First-principles data

formula, symmetry, method, volume of the unit cell [Å³], number of atoms in the cell
strontium beryllium ruthenium oxide Sr2Be2RuO7, P-421m, DFT (r2SCAN), 310.3, 24